With r2SCAN, we obtain for La2Y6Sc in P-6m2 a total magnetic moment per atom of 0.04 μB/atom. Calculations on LaCu2O4 in I41/a with PBEsol+SOC yield a total magnetic moment per atom of 0.11 μB/atom. With r2SCAN, we obtain for Sr2EuAmO6 in P21/c a total magnetic moment per atom of 1.00 μB/atom. Calculations on FeCo3Pt in P2_1/m with r2SCAN yield a total magnetic moment per atom of 1.79 μB/atom. Calculations on BaSrFe4O8 in P-31m with r²SCAN+U yield a total magnetic moment per atom of 0.00 μB/atom. With r2SCAN, we obtain for Mg3In2S6 in R3 a total magnetic moment per atom of 0.00 μB/atom. Calculations on Ni4IrPd3 in I4/mmm with r2SCAN yield a total magnetic moment per atom of 0.71 μB/atom. With r2SCAN, we obtain for B19 TiAu in Pmma (-1.5% strain applied along the [010] axis) a total magnetic moment per atom of 0.57 μB/atom. With r2SCAN, we obtain for Na3Pu2TiS6 in C2/m a total magnetic moment per atom of 0.92 μB/atom. With r2SCAN, we obtain for Y6Ga2O in P21/c a total magnetic moment per atom of 0.44 μB/atom. Calculations on BeTiBO4 in Aea2 with r²SCAN+U yield a total magnetic moment per atom of 0.00 μB/atom. Calculations on CoCuPt8 in Cmmm with r2SCAN yield a total magnetic moment per atom of 0.46 μB/atom. Calculations on LaTa2Co9 in R-3m with r2SCAN yield a total magnetic moment per atom of 0.00 μB/atom. Calculations on Li2MoCl6 in R-3 with r²SCAN+U+rVV10 yield a total magnetic moment per atom of 0.22 μB/atom. With r²SCAN+rVV10, we obtain for AlSn2Se5F in Cm a total magnetic moment per atom of 0.00 μB/atom. Calculations on Gd2In2Se5S in Cm with rev-vdW-DF2+U yield a total magnetic moment per atom of 1.40 μB/atom.